Computed values

Hg$_8$SeS$_4$Te$_3$ (Cmm2, #35) / PET-OMat-S (machine-learned potential) / unit cell volume 923.0 Å³ / number of formula units Z 2 / volume per atom 28.84 Å³
Gd$_2$CoGa$_8$ (P4/mmm, #123) / r²SCAN / conventional cell volume (11 atoms) 197.4 Å³
Hg6MgZnS6Se2 (Cm) / GGA-PBEsol / cell volume V (32 atoms) 803.8 Å³
Ti$_3$In$_2$Al (P4/mmm, #123) / r2SCAN+SOC / volume of the unit cell (6 atoms) 107.8 Å³
V3Cu2 (I4/mmm) / GGA-PBEsol / unit cell volume (10 atoms) 123.3 Å³
CaAl$_2$ (I4/mmm, #139) / GGA-PBEsol / unit-cell volume (6 atoms) 129.9 Å³
WMo (P2$_1$/m, #11) / HSE / unit cell volume 62.47 Å³ / number of formula units Z 2
LaAu$_3$Sb$_2$ (P4/nmm, #129) / r²SCAN / unit cell volume 282.2 Å³ / number of formula units Z 2
Ca (R$\bar{3}$m, #166) / r²SCAN / conventional cell volume (hexagonal axes, 12 atoms) 519.7 Å³
Y$_3$IrB$_7$ (Cmcm, #63) / r²SCAN / unit-cell volume 516.1 Å³ / number of atoms in the cell 44
Sc$_4$Ni$_3$Sn (C2/m, #12) / HSE / volume of the unit cell (Z = 2) 277.4 Å³ / volume per atom 17.33 Å³
NaB$_{12}$ (I$\bar{4}$2m, #121) / r²SCAN / unit cell volume (26 atoms) 205.4 Å³
tetragonal Heusler FeRh$_2$Sn / HSE / unit cell volume (8 atoms) 119.2 Å³
TiMoGe (R3m, #160) / GGA-PBE / unit cell volume (hexagonal axes) 160.2 Å³ / number of formula units Z 3 / volume per atom 17.80 Å³
Nb$_2$MoWPt$_2$Al$_{10}$ (Fmm2, #42) / GGA-PBEsol / volume of the conventional unit cell 970.9 Å³ / number of formula units Z 4 / volume per atom 15.17 Å³
Al$_2$(CN$_2$)C (P$\bar{4}$m2, #115) / r²SCAN / unit cell volume 73.32 Å³ / number of atoms in the cell 6